formula & symmetry & theory & result \\
\hline
C2H8CdI2N4S2 & P21/c & SevenNet-l3i5+D3(BJ) (machine-learned potential) & cell volume V 1153 Å³; number of atoms in the cell 76 \\
Ni$_{2}$Pt$_{6}$Ta & #12 & DFT-PBEsol & cell volume V 255.9 Å³; number of atoms in the cell 18 \\
2H-S$_{2}$Sn & #164 & PBE+D3(BJ) & cell volume V 67.55 Å³; number of formula units Z 1 \\
TiAuZn2 & Fm-3m & MACE-MPA-0 (machine-learned potential) & cell volume V 246.4 Å³; number of formula units Z 4 \\
AlAs$_{3}$Ga$_{2}$ & #21 & GFN1-xTB (tight binding) & cell volume V (Z = 4) 556.8 Å³ \\
BiO$_{3}$Sr & #12 & WC & cell volume V 310.3 Å³; number of formula units Z 4 \\
HfMn$_{3}$N$_{5}$Sr & #59 & DFT-r2SCAN & cell volume V (Z = 8) 1029 Å³; volume per atom 12.86 Å³ \\
Sc2Ir3Ga & R-3m & PET-OMat-S (machine-learned potential) & cell volume V (hexagonal axes) 301.8 Å³; number of atoms in the cell 18 \\
BiCdP & #5 & DFT-r2SCAN & cell volume V (Z = 4) 337.1 Å³; volume per atom 28.09 Å³ \\
KLiSe & #62 & DFT-HSE06 & cell volume V 318.2 Å³; number of atoms in the cell 12; volume per atom 26.52 Å³ \\
GeS$_{5}$V$_{2}$ & #2 & r2SCAN+rVV10 & cell volume V (32 atoms) 623.7 Å³; volume per atom 19.49 Å³ \\
Ag$_{2}$Al$_{8}$Cu$_{2}$Ni$_{3}$Pt & #42 & EAM (force field) & cell volume V 955.2 Å³; number of atoms in the cell 64 \\
Ba$_{2}$MgPd & #160 & SG4 & cell volume V (hexagonal axes, 12 atoms) 468.9 Å³; volume per atom 39.08 Å³ \\
Cu$_{2}$LaMg & #166 & DFT (LDA) & cell volume V (hexagonal axes, 12 atoms) 231.9 Å³; volume per atom 19.33 Å³ \\
Au3InBi2 & Cmcm & DFT-PBEsol & cell volume V 576.8 Å³; number of formula units Z 4; volume per atom 24.04 Å³ \\
TaSn3Se8 & P2/m & PBE+D3(BJ) & cell volume V (Z = 1) 300.6 Å³ \\
C$_{4}$Cl$_{8}$N$_{2}$ & #2 & r2SCAN+D4 & cell volume V 295.3 Å³; number of atoms in the cell 14; volume per atom 21.09 Å³ \\
CGe$_{3}$Si$_{4}$ & #156 & PET-OMAD-S (machine-learned potential) & cell volume V (8 atoms) 145.9 Å³ \\
NiPtTiZn & #119 & DFT-r2SCAN & cell volume V (8 atoms) 108.5 Å³ \\
Ba$_{2}$IrSe$_{6}$Sr & #225 & SevenNet-l3i5 (machine-learned potential) & cell volume V 1237 Å³; number of formula units Z 4; volume per atom 30.94 Å³ \\
8H-ZnS & P63mc & DFT-r2SCAN & cell volume V 313.1 Å³; number of formula units Z 8; volume per atom 19.57 Å³ \\
CsCl-type IrZr & - & rVV10 & cell volume V (Z = 1) 37.18 Å³ \\
LiN$_{2}$Pu & #141 & DFT-r2SCAN & cell volume V 206.9 Å³; number of atoms in the cell 16 \\
O$_{8}$PbTh$_{3}$ & #217 & DFT-r2SCAN & cell volume V (Z = 8) 1379 Å³ \\